Compound & Space group & Theory & Result \\
\hline
C4FeMgN4 & Cmmm & r2SCAN & crystal density 2.26 g/cm3; cohesive energy Ec 5.54 eV/atom \\
BeCaO4Si & I-4 & HSE06 & calculated bandgap 7.18 eV \\